DFT results

HSE06 run on rhombohedral rubidium yttrium indium iodide (RbYIn2I6) (R3, rhombohedral) finished: computed band gap = 3.3 eV
HSE06 run on Gd0.75Sc1.25O3 (Ia-3, cubic), random solid solution finished: computed band gap = 5.5 eV
HSE06 run on half-Heusler LiMgBi (F-43m, cubic) finished: computed band gap = 1.1 eV; vs observed: band gap = 0.4 eV (antifluorite type)
r²SCAN+rVV10 run on monoclinic C6H4Cl8N2P4 (P2_1/c, monoclinic) finished: computed band gap = 3.5 eV
r²SCAN+rVV10 run on orthorhombic Sc5NS4 (Immm, orthorhombic) finished: computed band gap = 0.0 eV
DD-r²SCANH run on layered hexagonal AlN (P63/mmc) finished: computed band gap = 5.7 eV; vs observed: AlN (P63mc): band gap = 6.02 eV (298 K, direct)
r2SCAN run on monoclinic strontium dysprosium osmium oxide (Sr2DyOsO6) (C2/m, monoclinic) (remark: 4f levels left out) finished: computed band gap = 1.0 eV
r2SCAN run on monoclinic copper lithium molybdenum oxide (Cu2Li2MoO4) (C2/m, monoclinic) finished: computed band gap = 0.0 eV